First-principles data

ScIn₂AlN₄ (I4̄, #82) | MACE-MPA-0 (machine-learned potential) | lowest optical phonon at the zone centre (negative if imaginary): 127.3 cm⁻¹
Sr₂CaPbTe₄ (P2/m, #10) | PBEsol | lowest optical phonon at the zone centre (negative if imaginary): 39.40 cm⁻¹